Within PET-MAD-S 1.6 (machine-learned potential), K2SeS2 [Cmc21] is found to have a cell volume V (20 atoms) of 562.3 Å³.
monoclinic CoNiC2 [Pm] was studied in PBEsol, where its volume of the conventional unit cell (Z = 1) equals 30.96 Å³.
tetragonal YIn [P4/mmm] was studied in r2SCAN, where its volume of the unit cell equals 52.72 Å³, its number of atoms in the cell equals 2 and its volume per atom equals 26.36 Å³.
trigonal WSi3C4 [P3m1] was studied in LDA, where its unit cell volume equals 86.50 Å³ and its number of formula units Z equals 1.
tetragonal TaMo2Ga [P4/nmm] was studied in PBEsol, where its unit cell volume equals 125.7 Å³ and its number of atoms in the cell equals 8.
monoclinic Nb2Pt2S7Te [Pm] was studied in HSE06+D3(BJ), where its unit cell volume equals 233.0 Å³ and its number of formula units Z equals 1.
Within GFN1-xTB (tight binding), bcc Sn [Im-3m] is found to have a cell volume V (2 atoms) of 39.36 Å³.
BaH2 [Pnma] was studied in r2SCAN, where its volume of the unit cell equals 221.9 Å³ and its number of formula units Z equals 4.
Within r2SCAN, orthorhombic KAgO2 [Cmcm] is found to have a cell volume V (Z = 4) of 299.2 Å³.
Within PET-OMat-S (machine-learned potential), tetragonal TiNbMoSi5 [P4/mmm] (remark: doubtful: it relaxed to a cell whose proportions differ from the given one's by over 8%) is found to have a cell volume of 117.6 Å³, a number of atoms in the cell of 8 and a volume per atom of 14.70 Å³.
Within PBEsol, rhombohedral GaAlAsSb [R3m] is found to have a cell volume V (hexagonal axes, 12 atoms) of 308.6 Å³ and a volume per atom of 25.72 Å³.
tetragonal TiAlRu2 [P4/mmm] was studied in PBEsol, where its cell volume equals 54.64 Å³, its number of formula units Z equals 1 and its volume per atom equals 13.66 Å³.
Within r2SCAN, tetragonal Cs2CdCl2Br2 [I4/mmm] is found to have a cell volume V of 504.1 Å³, a number of atoms in the cell of 14 and a volume per atom of 36.00 Å³.
TiMoH3 [P4/nmm] was studied in r2SCAN, where its cell volume equals 79.80 Å³ and its number of formula units Z equals 2.
cubic K4Ni3ZnF12 [Im-3m] was studied in PBE+U, where its unit cell volume (Z = 2) equals 544.0 Å³.
Within r2SCAN+U, cubic Sr4CrTa3O12 [Im-3m] is found to have a unit cell volume (Z = 2) of 510.0 Å³.